AgCrF4 [P21/c]; r2SCAN+U; density 5.08 g/cm³; energy above competing phases 13 meV/atom
As2LuO8Sc [I-4]; HSE06 hybrid DFT; density 6.392 g/cm³; mean distance to the nearest neighbour 1.784 Å; lattice constant a 4.870 Å; lattice constant c 10.90 Å; mean distance from Lu to its 8 nearest neighbours 2.309 Å; mean distance from Sc to its 8 nearest neighbours 2.258 Å
AsOSbSr4 [P4/nmm]; r2SCAN meta-GGA; density 4.58 g/cm³; energy above competing phases -1 meV/atom; cohesive energy 4.04 eV/atom
a-(HfO2)0.59(SiO2)0.41; r2SCAN+rVV10 (remark: a learned potential made the glass); density 6.307 g/cm³; Young's modulus 104.160 GPa; mean coordination of the cations 5.296; mean bond length 1.953 Å; formation energy -3.365 eV/atom
As2GeHf [P4/nmm]; r2SCAN+rVV10; density 8.52 g/cm³; cohesive energy 4.75 eV/atom; states at Fermi level 0.216 per eV per atom
As6Co20Cs [Cm]; r2SCAN meta-GGA; density 6.83 g/cm³; energy above competing phases 165 meV/atom; cohesive energy 4.13 eV/atom; states at Fermi level 0.69 per eV per atom
AlAsBi3Ga3 [Pmm2]; r2SCAN meta-GGA; density 6.603 g/cm³; mean distance to the nearest neighbour 2.611 Å; lattice constant a 4.357 Å; lattice constant b 8.760 Å; lattice constant c 6.181 Å; mean distance from the Bi site to its 4 nearest neighbours 2.732 Å
FeGa2Sn [P4/nmm]; r2SCAN meta-GGA; density 7.19 g/cm³; energy above competing phases 140 meV/atom; cohesive energy 3.34 eV/atom; states at Fermi level 0.43 per eV per atom